DFT results

[DFT-r2SCAN] Ga2NiU [Cmcm]: total spin moment per formula unit = 0.00 μB